Calculated properties

[r²SCAN] CuPSe in Cmc21: volume of the unit cell = 462.5 Å³, number of atoms in the cell = 24, volume per atom = 19.27 Å³
[r²SCAN] Ca8Al2Bi in Immm, no. 71: unit cell volume (Z = 2) = 706.6 Å³
[r²SCAN] MnFe2B3 in Pnma, no. 62: unit-cell volume = 198.2 Å³, number of formula units Z = 4
[GGA-PBEsol] Ag2HgGeTe2Se2 in C2, no. 5: unit cell volume (Z = 2) = 452.8 Å³